Q: What does HSE06 give for Pt2 Ru1 (P3̄m1)?
A: The calculated E_gap is 0.00 eV.

Q: What does HSE06 give for Rb2Au2Sn (C2/c)?
A: The calculated E_gap is 0.00 eV.

Task: estimate the HSE06 result for CdZn2S2Se (R3m).
Answer: calculated E_gap 1.81 eV

Q: What does r2SCANh give for Ba24 Hf5 O36 Re1 (P3̄)?
A: The calculated E_gap is 2.35 eV.